Simulation summary

hexagonal Ta2N (ditantalum nitride) [P6_3/mmc, hexagonal] | HSE06 hybrid DFT | cell volume (Z = 2): 79.97 Å³